According to DFT (PBEsol), trigonal In2Al2AsN3 (space group P3m1) has a cell volume V (8 atoms) of 123.7 Å³ and a volume per atom of 15.46 Å³. According to MACE-MPA-0 (machine-learned potential), tetragonal Mg4FeRh5 (space group P4/mmm) has a unit cell volume of 150.1 Å³, a number of formula units Z of 1 and a volume per atom of 15.01 Å³.